Simulation summary

Task: estimate the DFT (PBEsol) result for LaZrAs2 (R-3m).
Answer: electronic DOS in a window of about ±0.2 eV centered on the Fermi energy 0.443 states/eV per atom, ⟨v_F⟩ 5.485 10⁵ m/s, polycrystalline shear modulus in the Voigt-Reuss-Hill approximation 54.54 GPa, aggregate Young's modulus Y (VRH) 137.9 GPa, c11 161.8 GPa and c12 48.83 GPa

Q: What does DFT (r2SCAN) give for CaAg2Al (R-3m, no. 166)?
A: The ρλ along the worst axis is 17.5 ×10⁻¹⁶ Ω m².